First-principles data

Compound & Symmetry & Functional & Result \\
\hline
B3AlN3Sb & Pm, No. 6 & PET-MAD-S 1.6 (machine-learned potential) & cell volume V 95.11 Å³; number of formula units Z 1 \\
ZrAu4 & I4/m & HSE06 & cell volume V 179.6 Å³; number of atoms in the cell 10 \\
ordered FrBr0.4I0.6 & C2/m, No. 12 & r2SCAN & cell volume V (20 atoms) 1162 Å³ \\
Ni3CuIn2 & P-6m2, No. 187 & optB86b-vdW & cell volume V (Z = 1) 95.01 Å³ \\
FePdPt3 & P-1 & r2SCAN & cell volume V (Z = 2) 147.7 Å³ \\
Ca4Ni4Si3Ge & R3 & HSE12s & cell volume V (hexagonal axes, 36 atoms) 688.8 Å³ \\
BaPtAuBiSb & P21/m, No. 11 & r2SCAN & cell volume V 264.5 Å³; number of formula units Z 2; volume per atom 26.45 Å³ \\
Fe3MnB2 & Fmm2, No. 42 & HSE06 & cell volume V (Z = 4) 234.1 Å³ \\